Simulation summary

* tetragonal CoFeCeGe2 (space group I-4m2): r2SCAN volume of the conventional unit cell (10 atoms) 172.7 Å³, volume per atom 17.27 Å³